Calculated properties

Calculations on n-type conduction in MgAlON [Pca2₁, #29] with HSE06 + SOC yield a Seebeck coefficient α for a doping density of 1e+18/cm³ at 600 K of -442 μV/K, a Seebeck coefficient α for a doping density of 1e+19/cm³ at 600 K of -249 μV/K and a Seebeck coefficient α for a doping density of 1e+20/cm³ at 600 K of -90 μV/K.
Calculations on Sr₂GdO₄ (strontium gadolinium oxide) [Pbam, #55] with r²SCAN yield an absolute value of the nuclear quadrupole coupling constant of gadolinium of 479 MHz and a highest-frequency Gd NQR line of 263 MHz.
Calculations on Ce₂MnN₃ (cerium manganese nitride) [Immm, #71] with r²SCAN yield a slope of ω(P) for the highest-energy phonon of 7.6 cm-1/GPa, a Grüneisen parameter of the highest-frequency mode of 1.75, a minimum mode Grüneisen parameter γ_min (ω ≥ 50 cm-1) of 0.97 and a B_0 of 156 GPa.
Calculations on CrTiNbO6 [P42nm] with r2SCAN+U yield an effective hole mass parallel to the ab plane of 6.2 m_0 and a c-axis hole effective mass of 7.7 m_0.
With r²SCAN, we obtain for SrCuTeO₆ [P312, #149] an effective hole mass parallel to the ab plane of 12 m_0 and a c-axis hole effective mass of 10 m_0.
With r2SCAN+rVV10, we obtain for Cu₄(SO₄)Te [P2₁/c, #14] a calculated electronic band gap of 0.00 eV.
With r2SCAN+rVV10, we obtain for the (101̄0) surface plane of CaLa₂Se₃ (calcium lanthanum selenide) [P3̄m1, #164] (terminated by Se (out of LaSe), with La (out of LaSe) and CaSe beneath) a shift of the outer Se atoms toward the vacuum, relative to the slab midplane of -0.26 Å.
With r²SCAN, we obtain for the Mössbauer hyperfine parameters of 193Ir in Rb₂IrF₆ (rubidium iridium fluoride) [P3̄m1, #164] an Ir IS vs. Ir metal of -1.60 mm/s.
Calculations on MoO3 [Pc] with r2SCAN+rVV10 (remark: elastically unstable) yield an elastic constant C11 of 72.9 GPa, an elastic constant C12 of -6.9 GPa, an elastic constant C13 of 50.6 GPa, an elastic constant C22 of 118 GPa, an elastic constant C23 of 45.3 GPa and an elastic constant C33 of 154 GPa.
Calculations on Li₂TeO₃ [C2/c, #15] with r2SCAN+rVV10 yield a mean net atomic charge of Li from Bader analysis of 0.90 e, a mean net atomic charge of Te from Bader analysis of 2.28 e and a mean net atomic charge of O from Bader analysis of -1.36 e.
With HSE06 + SOC, we obtain for electrons in K(HF)(H2PO4) [P21/c] a Seebeck coefficient α for a doping density of 1e+18/cm³ at 300 K of -411 μV/K, a Seebeck coefficient α for a doping density of 1e+19/cm³ at 300 K of -219 μV/K and a Seebeck coefficient α for a doping density of 1e+20/cm³ at 300 K of -71 μV/K.
With r²SCAN, we obtain for CdZnS₂ (cadmium zinc sulfide) [Pmn2₁, #31] a Pugh ratio (K/G) of 2.80, a longitudinal wave velocity of 4.71 km s⁻¹, a transverse acoustic velocity of 2.32 km s⁻¹, an average elastic wave velocity v_m of 2.60 km s⁻¹, a Debye temperature (Θ_D) of 275 K and an amorphous limit of the lattice thermal conductivity of 0.66 W m-1 K-1.